First-principles data

[HSE06+D3(BJ)] 2H-NbS2: volume of the unit cell = 109.8 Å³, number of atoms in the cell = 6
[DFT-LDA] Ba2Pd4Sn3Bi in P-4m2: volume of the conventional unit cell = 236.3 Å³, number of atoms in the cell = 10